Computed values

| Compound | Symmetry | Functional | Mass density [g/cm3] | Energy above the convex hull of competing phases [meV per atom] | E_coh [eV atom⁻¹] |
|---|---|---|---|---|---|
| MgMnTe2 | P-4m2 | r2SCAN+rVV10 | 4.32 | 19 | 3.35 |